| formula | space group | functional | result |
|---|---|---|---|
| CuAuZn4 | C2/m | r2SCAN meta-GGA | average QTAIM atomic volume of Cu 14.0 Å^3; average QTAIM atomic volume of Au 21.8 Å^3; average QTAIM atomic volume of Zn 13.8 Å^3 |
| BaGa2HfCl8 | P2/m | r2SCAN+rVV10 | average QTAIM atomic volume of Ba 27.8 Å^3; average QTAIM atomic volume of Ga 24.3 Å^3; average QTAIM atomic volume of Hf 11.5 Å^3; average QTAIM atomic volume of Cl 31.5 Å^3 |
| lithium tellurite | P-1 | r2SCAN+rVV10 | average QTAIM atomic volume of Li 3.0 Å^3; average QTAIM atomic volume of Te 20.2 Å^3; average QTAIM atomic volume of O 17.6 Å^3 |
| Ba3ThF10 | Cmcm | r2SCAN meta-GGA | average QTAIM atomic volume of Ba 24.1 Å^3; average QTAIM atomic volume of Th 16.4 Å^3; average QTAIM atomic volume of F 15.1 Å^3 |